compound & symmetry & system & functional & minimum optical phonon frequency ω$_{min}$ at the Γ point (imaginary modes negative) [1/cm] \\
\hline
Mo$_{3}$WSe$_{4}$Te$_{4}$ & P3m1, no. 156 & +2.25% shear strain between [1-100] and [11-20] & SevenNet-l3i5+D3(BJ) (machine-learned potential) & 10.06 \\
N2S3O & Cc & at 4 GPa & rVV10 & 78.65 \\
AgRhSnS4 & Imma & - & GGA-PBEsol & 72.62 \\
bismuth oxytelluride (Bi$_{2}$O$_{2}$Te) & I4/mmm, no. 139 & +0.8% biaxial strain in the (110) plane & MACE-MPA-0 (machine-learned potential) & 24.65 \\